Simulation summary

| compound | symmetry | functional | remark | result |
|---|---|---|---|---|
| PtGa4 | Ccce | PET-MAD-S 1.6 (machine-learned potential) | doubtful: it relaxed to a cell whose proportions differ from the given one's by over 8% | unit-cell volume (20 atoms) 371.4 Å³; volume per atom 18.57 Å³ |
| ZrAuAl2 | P4/mmm | optB88-vdW | - | cell volume V 71.16 Å³; number of formula units Z 1 |
| WMo2AlN4 | P3m1 | r2SCAN+SOC | - | unit-cell volume (8 atoms) 91.26 Å³ |
| FrAuS | Cmcm | PET-MAD-S 1.6+D3(BJ) (machine-learned potential) | doubtful: it relaxed to a cell whose proportions differ from the given one's by over 8% | cell volume (Z = 4) 461.1 Å³ |
| FeSc2Ge2 | Immm | MACE-MPA-0 (machine-learned potential) | - | unit cell volume (10 atoms) 174.3 Å³ |
| Ca3TiAl2O9 | P-3m1 | MACE-MPA-0 (machine-learned potential) | - | unit cell volume (Z = 1) 165.3 Å³ |
| Sc2TiCu2Si3 | Cmcm | DFT (PBE) | - | cell volume 499.2 Å³; number of formula units Z 4 |
| Ac2Pt2Sn | P4/mbm | DFT (PBE) | - | volume of the unit cell (Z = 2) 272.1 Å³ |
| La4Au3Zn | Pmm2 | DFT (r2SCAN) | - | unit cell volume (Z = 1) 221.7 Å³; volume per atom 27.71 Å³ |
| Ag2ZnF4 | I4/mmm | r2SCAN+rVV10 | - | unit cell volume (Z = 2) 188.3 Å³; volume per atom 13.45 Å³ |
| CuC2N3 | Cmcm | r2SCAN+rVV10 | - | unit cell volume 304.6 Å³; number of atoms in the cell 24 |
| Ga2GeSe | I-42d | M06-SX | - | conventional cell volume (Z = 4) 377.6 Å³ |
| HfNbO4 | I-4m2 | DFT (PBEsol) | - | unit cell volume 160.3 Å³; number of formula units Z 2 |
| BaSrZrTiO6 | Pmmm | PBE+U | - | unit cell volume 139.0 Å³; number of formula units Z 1 |
| Y2TiSiO7 | Cm | PBE0 | - | cell volume (22 atoms) 304.3 Å³ |
| MgZn3O4 | P3m1 | r2SCAN+D3(BJ)-ATM | - | volume of the unit cell 93.81 Å³; number of formula units Z 1 |
| Zr3Se4Te2 | C2/m | r2SCAN+D3(BJ) | - | cell volume 497.5 Å³; number of formula units Z 2; volume per atom 27.64 Å³ |
| Li4TiS3O | Cmc21 | SevenNet-l3i5 (machine-learned potential) | - | unit cell volume 609.7 Å³; number of formula units Z 4; volume per atom 16.94 Å³ |
| InAlPSb | P-4m2 | DFT (PBEsol) | - | cell volume (8 atoms) 216.2 Å³ |
| MnCo2PdNi4 | P-4m2 | DFT (r2SCAN) | doubtful: the cell isn't fully relaxed | cell volume V (8 atoms) 92.78 Å³; volume per atom 11.60 Å³ |
| Pd6AuSn | P-6m2 | PET-MAD-S 1.6 (machine-learned potential) | - | cell volume V 127.0 Å³; number of formula units Z 1 |
| PbSm2ZrO7 | Pmm2 | DFT (r2SCAN) | - | unit cell volume (Z = 4) 613.8 Å³ |
| PtSi2As2 | Pmmn | DFT (r2SCAN) | - | cell volume 211.9 Å³; number of formula units Z 2 |
| ZrTi2C2 | R-3m | DFT (r2SCAN) | - | conventional cell volume (hexagonal axes) 201.6 Å³; number of formula units Z 3; volume per atom 13.44 Å³ |
| LuWN3 | R3c | TM | - | unit cell volume (hexagonal axes) 362.8 Å³; number of atoms in the cell 30 |
| Si2GeO6 | C2 | rigid-ion Morse (force field) | - | conventional cell volume 247.3 Å³; number of atoms in the cell 18 |
| MoRe | R-3m | DFT (PBE) | - | unit cell volume (hexagonal axes) 92.76 Å³; number of formula units Z 3 |
| V3CAs | Cmcm | DFT (r2SCAN) | - | cell volume V (Z = 4) 239.6 Å³ |
| Ba4PtO | C2/c | r2SCAN+rVV10 | - | unit cell volume (Z = 4) 980.4 Å³ |
| Hf5Ni4Ge | P4/mmm | PET-OMat-S (machine-learned potential) | - | unit-cell volume 164.9 Å³; number of atoms in the cell 10 |
| Cs2RbAlF6 | Fm-3m | vdW-DF-cx | - | volume of the conventional unit cell (40 atoms) 729.5 Å³ |
| La4HfAs5 | I4 | DFT (PBEsol) | - | volume of the unit cell (Z = 2) 525.4 Å³; volume per atom 26.27 Å³ |